Fe2PSe3 (space group Pm) by r²SCAN => conventional cell volume 94.86 Å³, number of atoms in the cell 6
K3SI (space group R3) by PBE+D3(BJ) => conventional cell volume (hexagonal axes) 617.8 Å³, number of atoms in the cell 15
NaNiCo3O8 (space group C2/m) by r2SCAN+U => conventional cell volume 304.2 Å³, number of atoms in the cell 26
CoCrF6 (space group P-1) by r2SCAN+U => conventional cell volume (Z = 1) 92.80 Å³, volume per atom 11.60 Å³